1. TiHfPtSe$_6$ [P312]: rVV10 cell volume V 216.2 Å³, number of atoms in the cell 9, volume per atom 24.03 Å³
2. Lu$_2$O$_3$ [R$\bar{3}$]: DFT-PBE (remark: doubtful) cell volume V (hexagonal axes, Z = 6) 443.7 Å³, volume per atom 14.79 Å³
3. Sn$_2$Si$_5$GeC$_2$ [Cm]: PET-OMAD-S (machine-learned potential) cell volume V 356.0 Å³, number of formula units Z 2
4. Cd$_2$Si$_2$SbAs$_3$ [C2]: DFT-PBEsol cell volume V 403.1 Å³, number of formula units Z 2, volume per atom 25.19 Å³
5. In3AlP2Sb2 [Cm]: PET-MAD-S 1.6 (machine-learned potential) cell volume V 911.2 Å³, number of formula units Z 4, volume per atom 28.48 Å³
6. FeRhO$_3$ [P6$_3$/mmc]: r2SCAN+U cell volume V 108.0 Å³, number of atoms in the cell 10
7. TiW [Pmmn]: DFT-r2SCAN cell volume V 258.9 Å³, number of atoms in the cell 16
8. Co$_3$ZnGa$_3$ [Pmc2$_1$]: DFT-r2SCAN cell volume V 179.9 Å³, number of atoms in the cell 14
9. B$_2$NP [P$\bar{4}$m2]: PET-MAD-S 1.6+D3(BJ) (machine-learned potential) cell volume V 68.21 Å³, number of atoms in the cell 8
10. TaNbO$_5$ [Amm2]: DFT-r2SCAN cell volume V 193.2 Å³, number of atoms in the cell 14, volume per atom 13.80 Å³
11. PbCdS$_2$ [P$\bar{6}$m2]: PBE+D3(BJ) cell volume V (8 atoms) 248.6 Å³
12. La$_3$As$_2$Te [Immm]: DFT-HSE06 cell volume V 369.8 Å³, number of atoms in the cell 12
13. AuWSe3 [P21/m]: r2SCAN+rVV10 cell volume V 1779 Å³, number of atoms in the cell 80
14. Ca$_2$Al$_2$Se$_5$ [P$\bar{3}$m1]: HSE06+D3 cell volume V 233.9 Å³, number of formula units Z 1
15. Bi$_2$Pa$_2$NpHfO$_{12}$ [C2/m]: DFT-r2SCAN cell volume V (Z = 2) 474.1 Å³
16. LaOBiS2 [P4/nmm]: PBE+D3(BJ)-ATM cell volume V (Z = 2) 226.0 Å³, volume per atom 22.60 Å³
17. CaIrSi$_2$ [Cmcm]: DFT-r2SCAN cell volume V 292.5 Å³, number of atoms in the cell 16, volume per atom 18.28 Å³
18. WPtCu [I4mm]: DFT-PBEsol cell volume V (6 atoms) 83.58 Å³
19. TaNb6 [I4/mmm]: DFT-PBEsol cell volume V (Z = 2) 244.8 Å³, volume per atom 17.49 Å³
20. cuprite Cu$_2$O: PBEsol+SOC cell volume V (Z = 2) 75.30 Å³, volume per atom 12.55 Å³
21. ZrSn3O8 [Pmmm]: PET-OMat-S (machine-learned potential) cell volume V 153.3 Å³, number of formula units Z 1
22. Na$_3$ErV$_2$O$_8$ [P2$_1$/c]: DFT-r2SCAN cell volume V (28 atoms) 378.8 Å³
23. bcc Mo: DFT-PBE cell volume V 31.57 Å³, number of atoms in the cell 2, volume per atom 15.78 Å³
24. SnGeC$_3$Si$_7$ [Cm]: DFT-PBEsol cell volume V (Z = 2) 363.3 Å³